formula & space group & case & theory & remark & calculated band gap E$_g$ [eV] \\
\hline
Pb$_2$ZrSrO$_7$ & C2, monoclinic & - & DFT (r2SCAN) & - & 1.1 \\
TiGeO4 & C2/m & (100) surface, 9.3 Å film & DFT (r2SCAN) & - & 2.4 \\
Ti3Te2O12 & P312 & - & hybrid DFT (HSE06) & - & 3.7 \\
Bi$_3$Pd$_4$Ba$_2$As & P$\bar{4}$m2, tetragonal & - & hybrid DFT (HSE06) & - & 0.0 \\
HgHfI6 & R-3 & - & r2SCAN0 & - & 2.3 \\
ordered In$_{1.5}$Al$_{0.5}$S$_3$ & I4$_1$/amd, tetragonal & - & DFT (r2SCAN) & - & 1.7 \\
Bi$_4$Ag$_3$Dy$_3$ & I$\bar{4}$3d, cubic & - & hybrid DFT (HSE06) & 4f levels left out & 0.8 \\
ScAuPb & F-43m & - & DFT (r2SCAN) & - & 0.1 \\
AlB$_2$N$_3$ & I$\bar{4}$m2, tetragonal & ε$_{biax}$ = +0.75% in the (110) plane & DFT (LDA) & - & 3.0 \\
VLaCa$_2$N$_4$ & Pmn2$_1$, orthorhombic & - & hybrid DFT (HSE06) & - & 2.8 \\
SrN$_2$O$_6$ & Pa$\bar{3}$, cubic & - & HSEsol & - & 6.0 \\
GaFeSiO$_5$ & Pnma, orthorhombic & - & hybrid DFT (HSE06) & - & 4.0 \\